1. Sr5CaAs4P2 (Amm2): TM formation energy -1.1 eV/atom
2. clinopyroxene CaMnGe$_2$O$_6$, at a temperature of 600 K: r2SCAN+U lattice thermal conductivity within one 100 nm grain (a) 2.1 W/(m K), lattice thermal conductivity within one 100 nm grain (b) 1.7 W/(m K), lattice thermal conductivity within one 100 nm grain (c) 3.0 W/(m K)